DFT results

With DFT (r2SCAN), we obtain for tetragonal LaAu2AlSn (space group P4/nmm, #129) a reflection dip wavelength λ_dip of 660 nm and a minimum reflectance of the dip of 48 %. With PBEsol+SOC, we obtain for cubic Ca2HfFeO6 (space group Fm-3m, #225) (keeping the Ba2HfFeO6 lattice) a density of states N(E) averaged over approximately EF ± 0.2 eV of 0.389 states/eV per atom, a maximum local spin moment of 1.692 μB and a largest magnitude of the atomic orbital moment μL of 0.067 μB. Calculations on monoclinic trititanium pentoxide (Ti3O5) (space group C2/m, #12) (300 K) with r²SCAN+U yield a lattice thermal conductivity (κl) along [100] of 7.4 W/(m·K), a κL along b of 13 W/(m·K) and a lattice thermal conductivity along the c axis of 6.5 W/(m·K). With r²SCAN+D3(BJ), we obtain for orthorhombic titanium triselenide (TiSe3) (space group Cmcm, #63) a minimum optical phonon frequency ω_min at the Γ point (imaginary modes negative) of 38.00 cm⁻¹. Calculations on cubic GdHg (space group Pm-3m, #221) with DFT (r2SCAN) yield an unscreened free-electron (Drude) plasma energy of 4.56 eV, a lowest bulk plasmon energy of 12.39 eV, a localized surface plasmon resonance quality factor −ε1/ε2 at 633 nm of 0.37, a solar absorptance αs (opaque) of 41 %, a light transmittance τv of a 10 nm layer of 33 % and an average imaginary part of the interband relative permittivity (800–2500 nm) of 31. Calculations on the (001) facet of tetragonal Hg2CdZnS4 (space group I-42m, #121) with r²SCAN+rVV10 yield a surface ionization potential (IP) of 5.9 eV. Calculations on the (110) facet of tetragonal Ga(NO2)(NO3)4 (space group I-4, #82) with r²SCAN+rVV10 (remark: perhaps lowered by a distortion) yield a surface formation energy of 0.2 J/m2. Calculations on orthorhombic Dy3Fe2Si3 (space group Cmcm, #63) with DFT (r2SCAN) yield a shear elastic modulus of 62 GPa. Calculations on tetragonal Sr5In3 (space group I4/mcm, #140) with DFT (r2SCAN) (remark: the magnetic order is undecided) yield a maximum atomic magnetic moment μ_max of 0.15 μB, a magnetic polarization J of 0.01 T and a Fermi-level spin polarization magnitude of 24 %. With DFT (r2SCAN), we obtain for tetragonal Sc3ZnIn2 (space group P4/mmm, #123) a bulk modulus B of 76 GPa. Calculations on bixbyite manganese(III) oxide (space group Ia-3, #206) with DFT (PBEsol) yield a minimum optical phonon frequency ω_min at the Γ point (imaginary modes negative) of 115.9 cm⁻¹. With r²SCAN+rVV10, we obtain for Y2Te3 (space group Fddd) a shear elastic modulus of 23.3 GPa, a Young's modulus of 57.3 GPa, a Poisson's ratio (μ) of 0.23, a calculated density of 5.38 g/cm³, a hydrostatic bulk modulus of 35.2 GPa and a universal elastic anisotropy index of 0.32. With r²SCAN+rVV10, we obtain for monoclinic CaY5Te6 (space group C2/m, #12) a second-order elastic constant C44 of 52.7 GPa, a second-order elastic constant C55 of 53.3 GPa, a second-order elastic constant C66 of 32.7 GPa, a second-order elastic constant C15 of -28.1 GPa, a second-order elastic constant C25 of 28.7 GPa and a second-order elastic constant C35 of -0.4 GPa. Calculations on Ag5AuTe6 (space group C2/m) with r²SCAN+rVV10 yield an atomic volume of 24 Å^3/atom. With DFT (r2SCAN), we obtain for tetragonal calcium indium sulfide (CaIn2S4) (space group P4_122, #91) an electron density-of-states effective mass of 0.18 m0, a NC (300 K) of 2e+18 cm^-3, a ΔE to next CB of 0.59 eV, an effective mass (holes) of 1.8 m0, a density of states effective mass of holes of 4.7 m0 and a valence-band effective DOS at room temperature of 2.6e+20 cm^-3. Calculations on monoclinic C28H20CoN8O12 (space group C2, #5) with r²SCAN+rVV10 yield a net magnetization of 0.0 μ_B/atom. Calculations on tetragonal BaMnSb (space group P4/nmm, #129) with DFT (r2SCAN) (remark: not the ground state) yield a net magnetization of 1.4 μ_B/atom. Calculations on tetragonal Fe7Ga (space group I4/mmm, #139) with r²SCAN+DMFT at 600 K with a fixed double counting yield a DMFT magnetic-ion character of the band-edge states (lesser of the two edge values, 0 if there is no gap or a broad band defines it) of 0.00 %. With DFT (r2SCAN), we obtain for cubic Gd3CCl3 (space group I4_132, #214) a shortest Gd–C bond length of 2.51 Å and a shortest Gd–Cl bond length of 2.80 Å. Calculations on a Rb interstitial in hexagonal Rb2ThF6 (space group P-62m, #189) (optimal growth conditions for forming the defect) with r²SCAN with HSE06 band edges (remark: further charges may be stable) yield a defect formation energy at the valence band maximum (q = +1) of -5.02 eV. Calculations on tetragonal SrAlGe3 (space group I4mm, #107) with DFT (r2SCAN) yield a bulk resistivity times mean free path along the axis where the product is largest of 161 ×10⁻¹⁶ Ω m². With r²SCAN+rVV10, we obtain for rhombohedral CsLiIn2Cl8 (space group R-3, #148) an electron density-of-states effective mass of 0.61 m0, a NC (300 K) of 1.2e+19 cm^-3, a ΔE to next CB of 0.52 eV, an effective mass (holes) of 6.6 m0, a density of states effective mass of holes of 13 m0 and a valence-band effective DOS at room temperature of 1.2e+21 cm^-3. Calculations on monoclinic Hf2Pd4Au3 (space group C2/m, #12) with DFT (r2SCAN) yield a PDOS(EF) of hafnium 5d orbitals per eV per atom of Hf of 0.71, a PDOS(EF) of palladium 4d orbitals per eV per atom of Pd of 0.16 and a PDOS(EF) of gold 5d orbitals per eV per atom of Au of 0.073. Calculations on C16H24B2P2 (space group P-1) (at 1 GPa) with mBEEF yield an electron effective mass of 2.27 m0.